Calculated properties

According to r2SCAN+U, GaCrF₅ [Immm] has a formation energy relative to the convex hull of 60 meV/atom and a ρ of 4.00 g/cc.
At the HSE06 hybrid DFT level, Al on La's site next to Hf on La's site in hexagonal La2O3 [P-3m1] (remark: the host may rearrange around Al_La–Hf_La(+2)) shows a complex binding energy for Al_{La}⁺ + Hf_{La}⁺ ⇌ (Al_{La}–Hf_{La})²⁺ (> 0 is attractive) of 0.10 eV.
At the r2SCAN+rVV10 level, Cs₂B₁₂Br₁₂ [R3̄] shows a mean atoms-in-molecules (AIM) charge on Cs of 0.87 e, a mean atoms-in-molecules (AIM) charge on B of 0.46 e and a mean atoms-in-molecules (AIM) charge on Br of -0.60 e.
At the r2SCAN meta-GGA level, Ti₄IrZn [C2/m] shows an EFG tensor eigenvalue V_zz for Zn of 3.25 ×10²¹ V/m², a η_Q(Zn) of 0.69, a modulus of the zinc nuclear quadrupole coupling e²Qq/h of 9.58 MHz and a highest nuclear quadrupole resonance frequency of zinc of 2.67 MHz.
At the r2SCAN meta-GGA level, AsNiO₃ [Pnma] (remark: not the ground state) shows a net spin moment of 0.3 μ_B/atom.
According to r2SCAN meta-GGA, HfTaAl [Ima2] (on the lattice of HfTaGa) has an intrinsic resistivity at 300 K of 49 micro-ohm cm.
According to r2SCAN+U, MgCoMo4O8 [F-43m] has a ΔE_f of -2.0 eV per atom.
According to r2SCAN meta-GGA, Ti₅Ga [Cmmm] (+1% uniaxial strain along [001]) has a lowest ω_opt(Γ) (< 0 if imaginary) of 167.4 cm⁻¹.
At the r2SCAN+rVV10 level, La₂Al₂I [P6₃/mmc] shows a ratio of absorption cross-section to particle volume for a small sphere suspended in water at wavelengths of 400 to 700 nm of 22 μm²/μm³ and a ratio of absorption cross-section to particle volume for a small sphere suspended in water at wavelengths of 700 to 1350 nm of 6.1 μm²/μm³.
According to AMSET without the carriers' screening of phonons (r2SCAN's bands fitted to HSE06's, with spin-orbit coupling), Cu2MgSiSe2S2 [Pmn21] (temperature: 600, bands: hse06, carriers: electrons, doping: 19) has a Seebeck coefficient calculated with AMSET at 600 K and an electron concentration of 10¹⁹ cm⁻³ of -207 uV/K, an n-type PF_max at 600 K calculated with AMSET of 5.1 μW/(cm K²), a (S²σ)_max along the best-performing axis (n-type, T = 600 K, AMSET) of 5.9 μW/(cm K²), a ratio of the maximum n-type power factor along the best axis to the worst-axis power factor at the same carrier concentration (AMSET, 600 K) of 1.4 and a peak n-type ZT at 600 K with an assumed lattice thermal conductivity of 0.26.
At the r2SCAN+U level, NiCo₂Mn₃(PO₄)₆ [P1] shows a calculated band gap of 0.8 eV.
At the r2SCAN meta-GGA level, MgIrIn [P4₂/mmc] shows a closest Ir–In contact distance of 2.71 angstrom and a closest Mg–Ir contact distance of 2.71 angstrom.
At the r2SCAN meta-GGA level, Sc2Pt2InAl3 [Cm] shows a DOS at the Fermi level of 0.37 per eV per atom.
According to r2SCAN+rVV10, La₆Ir₂AsSe₃ [C2/m] has an As 4s electron count per atom (filled states) of 1.5, an As 4s-band center vs. E_F (occupied states) of -10.37 eV, an As 4p electron count per atom (filled states) of 3.8, an As 4p-band center vs. E_F (occupied states) of -2.34 eV, a Se 4p electron count per atom (filled states) of 4.6 and a Se 4p-band center vs. E_F (occupied states) of -3.73 eV.
At the r2SCAN meta-GGA level, Zr4InC2 [R-3m] (remark: metallic, and in good metals electrons carry most of the heat) shows a B/G of 1.72, a longitudinal elastic wave velocity (v_l) of 5.81 km s⁻¹, a transverse sound velocity of 3.33 km s⁻¹, a Debye velocity of 3.70 km s⁻¹, a T_Debye of 420 K and a κ_L,min of 1.0 W m-1 K-1.
According to r2SCAN meta-GGA, Ba₂La₂Sb₃ [I4̄] has a net spin moment of 0.0 μ_B/atom.
At the r2SCAN meta-GGA level, the LaNiSb (111) surface [F4̄3m] (outermost layer Sb, subsurface Ni, from the bulk band edges) shows a surface EA of 4.8 eV.
According to r2SCAN+rVV10 with HSE06 band edges, a CoAl (110)/LaScO₃ (100) (orthorhombic perovskite structure) stack has an electron Schottky barrier of 2.53 eV.
At the OFR2 level, Na₃YO₃ [Pm3̄m] shows a calculated band gap of 1.7 eV.
According to r2SCAN + SOC, electrons in the conduction band of Ag₂BeSiS₄ [I4̄] has a peak τ-scaled power factor σS²/τ at room temperature under the constraint abs(S) ≥ 100 μV K⁻¹ of 2.1 ×10¹⁰ W/(m K² s) and a peak τ-scaled power factor σS²/τ at 600 K under the constraint abs(S) ≥ 100 μV K⁻¹ of 11 ×10¹⁰ W/(m K² s).
At the r2SCAN meta-GGA level, CuCrTeO₆ [P4₂nm] shows a maximum local moment m_max of 2.14 Bohr magnetons, a magnetization of 0.13 T and an energy advantage of parallel spin alignment over the best alternative arrangement of -91 meV per magnetic atom.
According to HSE06 hybrid DFT, Ca₆P₃F [Cmc2₁] has a calculated band gap of 0.0 eV.
At the r2SCAN with HSE06 band edges level, Oᵢ in WO₃ (tungsten trioxide) [Pbcn] (in the growth that favours it most) (remark: further charges may be stable) shows an E_f(q = +2, E_F = E_VBM) of -0.54 eV, an E_f(q = +1, E_F = E_VBM) of 1.16 eV, an E_f(q = 0, E_F = E_VBM) of 2.83 eV, an E_f(q = -1, E_F = E_VBM) of 5.59 eV and an E_f(q = -2, E_F = E_VBM) of 7.50 eV.
At the r2SCAN meta-GGA level, Ta4NbIr5 [P4/mmm] shows an Im ε_inter at ħω = 3 eV of 26 and an Im ε_inter at ħω = 5 eV of 14.
According to DD-r2SCANH, MgBe₂Zn₂Se₅ [R3m] has a calculated band gap of 3.7 eV.
According to r2SCAN + SOC, electrons in CaLa2B10O19 [C2] (remark: The electrons are so heavy that they may hop rather than move in bands, which the calculation assumes) has a thermopower at room temperature for a doping level of 1e+18 cm⁻³ of -851 uV/K, a thermopower at room temperature for a doping level of 1e+19 cm⁻³ of -653 uV/K, a thermopower at room temperature for a doping level of 1e+20 cm⁻³ of -454 uV/K and a thermopower at room temperature for a doping level of 1e+21 cm⁻³ of -256 uV/K.
At the HSE06 hybrid DFT level, Co₂HfGa [P4/mmm] (-1.5% biaxial strain in the (001) plane) shows a V/N of 13 Å³/atom.
According to r2SCAN + SOC, electrons in LiSrSb [Pnma] (remark: The undoped crystal's own electrons and holes change the coefficient by 10 μV/K or more up to 10¹⁸ per cm³ at 900 K, and the second set's often at heavier doping and lower temperature too. Those values hang on the gap, and on giving electrons and holes the same relaxation time. r2SCAN usually makes a gap too narrow. HSE06 gives these bands a gap of 1.01 eV) has a peak τ-scaled power factor σS²/τ at room temperature under the constraint abs(S) ≥ 100 μV K⁻¹ of 8.7 ×10¹⁰ W/(m K² s).
According to r2SCAN meta-GGA, In₂GeTe [I4̄2d] has a bulk modulus of 43 GPa.
According to r2SCAN+rVV10 and r2SCAN, WMo₂Te₄Se₂ [P3m1] has a Frohlich coupling strength for holes of 0.093, a binding energy E_pol of a hole polaron of 2.9 meV and a mean energy of the longitudinal polar phonons of 31 meV.
According to HSE06 hybrid DFT, LaAuTeS [R-3m] has a calculated minimum direct energy gap of 0.29 eV, a calculated SOC-corrected band gap of 0.06 eV and a calculated E_g^dir (with SOC) of 0.14 eV.
At the r2SCAN meta-GGA level, V₄Fe₃Ru [P4/mmm] shows a modulus of the ruthenium nuclear quadrupole coupling e²Qq/h of 8.71 MHz and a highest nuclear quadrupole resonance frequency of ruthenium of 2.61 MHz.